DFT results

Within r²SCAN, defect chalcopyrite HgGa$_{2}$Se$_{4}$ is found to have a conventional cell volume (Z = 2) of 366.0 Å³ and a volume per atom of 26.14 Å³.